spinel Y$_2$MgS$_4$, yttrium-on-magnesium antisite, in the growth limit that most favours this defect; r2SCAN with HSE06 band edges (remark: further charges may be stable); formation energy with Fermi level in mid gap: -0.71 eV
triclinic Y$_3$CuO$_6$ (P$\bar{1}$), zirconium substitutional on yttrium, 1a site at x = 0, y = 0, z = 0, in equilibrium with the competing phases the host would decompose into; r2SCAN with HSE06 band edges (remark: further charges may be stable); formation energy with Fermi level in mid gap: 0.07 eV
monoclinic Cu$_2$MgSiSeS$_3$ (Cm), lithium substitutional on magnesium, in the growth limit that most favours this defect; r2SCAN with HSE06 band edges; formation energy with Fermi level in mid gap: -0.41 eV
Mg4TeSe2S (P-4m2), Te vacancy, in the growth that favours it most; r2SCAN+rVV10 with HSE06 band edges; formation energy with Fermi level in mid gap: 1.35 eV